* N-terminated diamond(100) with a HfRh₃ overlayer: r2SCAN with HSE06 band edges (remark: this method failed its lab check) electron barrier 3.23 eV, hole barrier 2.07 eV
* RhNi3 in I4/mmm, (100) surface, 5.3 Å film: DFT-HSE06 (remark: doubtful: the cells may be in different spin or electronic states, so their differences needn't come from the stated change) density of states within about 0.2 eV of the Fermi level 0.231 states/eV per atom, spin polarisation near the Fermi level -2.36 %, largest spin moment on one atom 1.102 μB
* B₂KNbO₆ in Pmn2₁: PBE0 net magnetic moment 0.00 μB per atom
* Cs2Pd2CoS4 in Fmmm: DFT-PBEsol volume 25.2 Å³ per atom
* CHf₄In₂P in P3̄m1: DFT-r2SCAN bulk modulus 126 GPa
* GaMn₃Pd₄ in I4/mmm: DFT-r2SCAN mean Bader charge (Mn) 0.81 e, mean Bader charge (Pd) -0.71 e, mean Bader charge (Ga) 0.41 e
* SrYRh2Zn in Imm2: DFT-r2SCAN elastic constant (C11) 138 GPa, elastic constant (C12) 91.5 GPa, elastic constant (C13) 62.5 GPa, elastic constant (C22) 145 GPa, elastic constant (C23) 44.7 GPa, elastic constant (C33) 121 GPa
* Tl2HfSe3 in P21/m, Nb on Hf's site, in the growth that favours it most: r2SCAN+rVV10 with HSE06 band edges formation energy with Fermi level in mid gap 0.65 eV
* lanthanum hafnium oxide pyrochlore(211) surface: r2SCAN+rVV10 surface energy 2.08 J/m²
* zincblende mercuric selenide in F4̄3m, p-type carriers: r2SCAN + SOC (remark: The undoped crystal's own electrons and holes change the coefficient by 10 μV/K or more up to 10¹⁹ per cm³ at 300 K, up to 10²⁰ at 600 K and up to 10²⁰ at 900 K, and the second set's often at heavier doping and lower temperature too. Those values, of which some even have their sign reversed, hang on the overlap, and on giving electrons and holes the same relaxation time. r2SCAN can close a real gap. HSE06 gives these bands no gap) Seebeck coefficient at 300 K (doping 1e+18 per cm³) -37 μV/K, Seebeck coefficient at 300 K (doping 1e+19 per cm³) 83 μV/K, Seebeck coefficient at 300 K (doping 1e+20 per cm³) 117 μV/K, Seebeck coefficient at 300 K (doping 1e+21 per cm³) 48 μV/K
* CH5NO2 in Pc, at 3 GPa: PET-MAD-S 1.6+D3(BJ) (machine-learned potential) lowest optical phonon at the zone centre (negative if imaginary) 52.18 cm⁻¹
* Fe₃ScTi₂ in P4/mmm: DFT-r2SCAN elastic constant (C11) 142 GPa, elastic constant (C12) 51.3 GPa, elastic constant (C13) 67.3 GPa, elastic constant (C33) 156 GPa, elastic constant (C44) 31.0 GPa, elastic constant (C66) 34.2 GPa